ScMgIr2 (space group P4/mmm) was studied in r2SCAN meta-GGA, where its mean Bader charge (Sc) equals 1.62 e, its mean Bader charge (Mg) equals 1.62 e and its mean Bader charge (Ir) equals -1.62 e.

Within r2SCAN meta-GGA, Cu as an interstitial at the interface of Si0.75Ge0.25 on Si(001) (1.69×10¹⁴ per cm²) (remark: the alloy is an ordered stand-in) is found to have an energy relative to the main interface site (as an interstitial, in the interior of Si) of 0.03 eV, an energy relative to the main interface site (as an interstitial, in the interface) of 0.00 eV and an energy relative to the main interface site (as an interstitial, in the interior of Si0.75Ge0.25) of 0.08 eV.

SrPdF4 (space group Fddd) was studied in r2SCAN meta-GGA, where its mean electron effective mass equals 8.90 m_e.

the calcium copper fluoride CaCu₂F₆ (space group I4/mmm, tetragonal) was studied in r2SCAN meta-GGA, where its distance to the next valence band of its spin equals 0.00 eV.

the Ti-Mo-Ir-Ag compound TiMo₅IrAg (space group Pmm2, orthorhombic) was studied in r2SCAN meta-GGA, where its volume equals 15.6 Å³/atom.

the Ca-Ag-Sn compound CaAg₃Sn₃ (space group R3̄, rhombohedral) was studied in r2SCAN meta-GGA, where its states at the Fermi level per eV per atom of its element (Ca 3d) equals 0.16, its states at the Fermi level per eV per atom of its element (Ag 4d) equals 0.029, its states at the Fermi level per eV per atom of its element (Sn 5s) equals 0.029 and its states at the Fermi level per eV per atom of its element (Sn 5p) equals 0.32.

a-Hf₂₆.₄Y₇.₅Zr₅.₅O₃₂.₂N₂₈.₅ was studied in r2SCAN+rVV10 (remark: a learned potential made the glass; this method failed its lab check; its conductivities tend to be low), where its Allen-Feldman thermal conductivity at 300 K equals 0.809 W/(m K) and its thermal diffusivity at 300 K equals 0.342 mm²/s.

Within r2SCAN meta-GGA, the Ba-Bi compound Ba₂Bi₃ (space group Immm, orthorhombic) is found to have a net magnetic moment of 0.00 μB/atom.

ordered Mg₀.₅Hg₀.₅Se (space group Pmn2₁, orthorhombic) was studied in r2SCAN+rVV10, where its volume equals 27.5 Å³/atom.

Within r2SCAN meta-GGA, the scandium zirconium oxide Sc₂ZrO (space group Cmmm, orthorhombic) is found to have a mean Bader charge (Sc) of 0.94 e, a mean Bader charge (Zr) of -0.39 e and a mean Bader charge (O) of -1.48 e.

the bismuth cadmium protactinium oxide BiCd₂PaO₆ (space group R3, rhombohedral) was studied in HSE06 hybrid DFT, where its calculated band gap equals 3.65 eV.

Within r2SCAN with HSE06 band edges, Si vacancy in Ca2SiB2O7 (space group P-421m) (in the growth that favours it most) (remark: further charges may be stable) is found to have a formation energy with Fermi level at valence band top (charge -4) of 18.78 eV.

Nb₄Sc₂Si₃C₃ (space group C2/c, monoclinic) was studied in r2SCAN meta-GGA, where its field gradient Vzz (Sc) equals 0.64 ×10²¹ V/m², its field gradient's asymmetry (Sc) equals 0.26, its quadrupole coupling size (Sc) equals 3.41 MHz and its highest NQR line (Sc) equals 0.726 MHz.

Within r2SCAN+rVV10, cubic Si(100) deposited on tetragonal ZnP₂(001) is found to have a work of separation of 1.45 J/m², a shortest distance across of 2.30 Å and an interface dipole of 0.675 eV.

Within r2SCAN+rVV10, Ca6NiBi2 (space group P-62m) is found to have an energy above hull of 75 meV/atom, a cohesive energy of 3.16 eV/atom, a density of 4.35 g/cm³ and a formation energy with spin-orbit coupling of -0.558 eV/atom.

The Mg_{Ga} defect in ordered Sc₀.₁₂₅Ga₀.₈₇₅N (space group Cm, monoclinic) (site 4b at 0.25 0.25 0.5, in the growth that favours it most) was studied in r2SCAN with HSE06 band edges (remark: further charges may be stable), where its formation energy with Fermi level in mid gap equals 0.91 eV.

the Y-Pd-Ga-Al compound Y₂Pd₃Ga₄Al (space group P4̄m2, tetragonal) was studied in r2SCAN meta-GGA, where its absorption of a small sphere in water (400 to 700 nm) equals 25 μm²/μm³ and its absorption of a small sphere in water (700 to 1350 nm) equals 5.1 μm²/μm³.

the silver gold sulfide Ag₅Au₃S₄ (space group P1, triclinic) was studied in r2SCAN meta-GGA, where its mean Bader basin volume (Ag) equals 20.5 Å³, its mean Bader basin volume (Au) equals 26.4 Å³ and its mean Bader basin volume (S) equals 22.5 Å³.

The Sb 3d5/2 core level of NiSb2O6 (space group P42/mnm) was studied in r2SCAN+U, where its binding energy from the valence band top equals 528.50 eV.

the sodium aluminum antimonide Na₇Al₂Sb₅ (space group P2₁/m, monoclinic) was studied in r2SCAN + spin-orbit coupling, where its valence spin splitting equals 0.00 meV, its valence spin splitting coefficient α equals 0.00 eV Å, its conduction spin splitting equals 0.00 meV and its conduction spin splitting coefficient α equals 0.00 eV Å.

GaSiO₃ (space group P3̄1m, trigonal) was studied in r2SCAN meta-GGA, where its strongest infrared line equals 624 cm-1, its strongest infrared line's intensity equals 2704 km/mol, its total infrared intensity equals 4229 km/mol and its highest polar longitudinal frequency equals 942 cm-1.

In 3d in ordered In₀.₂₅Ga₀.₇₅N (space group Cm, monoclinic) (reference: indium, in space group 139) was studied in r2SCAN meta-GGA, where its binding energy from the valence band top equals 442.99 eV, its binding energy shift equals -0.91 eV, its initial state part of the shift equals -2.10 eV and its screening part of the shift equals 1.19 eV.

Within r2SCAN meta-GGA, the Ba-Ag-In compound Ba₃Ag₉In₂ (space group Immm, orthorhombic) is found to have a states at the Fermi level of 0.47 per eV per atom.

the lanthanum platinum germanide LaPtGe (space group Imm2, orthorhombic) was studied in r2SCAN meta-GGA, where its states at the Fermi level equals 0.37 per eV per atom.

Pd4PtSe (space group C2/m) was studied in DFT (PBEsol), where its density equals 12.92 g/cm³, its mean distance to the nearest neighbour equals 2.546 Å, its lattice constant a equals 9.147 Å, its lattice constant b equals 4.338 Å, its lattice constant c equals 5.390 Å and its β of the conventional cell equals 122.8 °.

Within SevenNet-0 (machine-learned potential), Zn5S4Te (space group I-4m2) is found to have a lowest optical phonon at the zone centre (negative if imaginary) of 47.39 cm⁻¹.

Within r2SCAN meta-GGA, the strontium scandium sulfide SrSc₂S₄ (space group Cmcm, orthorhombic) is found to have an energy above hull of 27 meV/atom, a cohesive energy of 5.38 eV/atom and a density of 3.34 g/cm³.

Within r2SCAN+rVV10, GaSiTe₃ (space group P3̄1m, trigonal) (remark: without LO-TO splitting) is found to have a highest zone-center phonon frequency of 488 cm-1.

C3H4N6O4 (space group Pna21) was studied in r2SCAN+rVV10 shifted to the HSE06 gap, where its calculated onset above band gap equals 0.19 eV, its onset of direct absorption at 10 per μm equals 2.58 eV, its direct absorption at 589 nm equals 0.00 per μm and its efficiency of an ideal solar cell 0.5 μm thick by direct absorption equals 9.1 %.

BaPdBi2 (space group Cmcm) was studied in vdW-DF-cx, where its density of states within about 0.2 eV of the Fermi level equals 0.362 states/eV per atom.

Within r2SCAN meta-GGA, BaPt2 (space group P6/mmm) is found to have an absorption of a small sphere in water (400 to 700 nm) of 9.0 μm²/μm³ and an absorption of a small sphere in water (700 to 1350 nm) of 1.7 μm²/μm³.

the Mo-Mn compound MoMn₂ (space group Fd3̄m, cubic) was studied in r2SCAN meta-GGA, where its quadrupole coupling size (Mn) equals 7.06 MHz and its highest NQR line (Mn) equals 2.00 MHz.